Simulation summary

Ca3Ga3Ge3O14 [#150]; r²SCAN; bulk modulus B: 112 GPa
Sc3MgB4F [P3m1]; r²SCAN; D_calc: 3.27 g cm⁻³; energy above the convex hull of competing phases: 59 meV atom⁻¹; cohesive energy of the solid: 5.57 eV per atom; DOS at EF: 0.30 per eV per atom
filled skutterudite ThRu4P12, holes; HSE06 + SOC; largest ratio of power factor to scattering time at 300 K: 2.0 ×10¹⁰ W/(m K² s); largest ratio of power factor to scattering time at 600 K: 5.3 ×10¹⁰ W/(m K² s); largest ratio of power factor to scattering time at 900 K: 9.0 ×10¹⁰ W/(m K² s)
Ca2LaTaO6 [#7]; r²SCAN; largest longitudinal piezoelectric stress constant: 0.57 C m⁻²; largest longitudinal piezoelectric charge coefficient: 6.5 pC/N; largest piezoelectric shear constant d: 9.7 pC/N; absolute value of the hydrostatic piezoelectric modulus dh: 1.2 pC/N; maximum g33 over all directions: 20.2 mV m/N; maximum piezoelectric coupling k² for the thickness mode: 0.5 %